Calculated properties

Calculations on Ba₂NiPPt₆ in R-3m, No. 166 with r²SCAN yield a N(E_F) including spin-orbit coupling of 0.45 per eV per atom.
With r²SCAN, we obtain for SrNi2Ir in R-3m a N(E_F) including spin-orbit coupling of 1.06 per eV per atom.
Calculations on GeHfZn in I4/mmm, No. 139 with r²SCAN yield a N(E_F) including spin-orbit coupling of 0.34 per eV per atom.
Calculations on Mo₆Ta₂Ti in P-31m, No. 162 with r²SCAN yield a N(E_F) including spin-orbit coupling of 0.64 per eV per atom.
Calculations on BiSc₅Zn₂ in I4/mcm, No. 140 with r²SCAN yield a N(E_F) including spin-orbit coupling of 0.72 per eV per atom.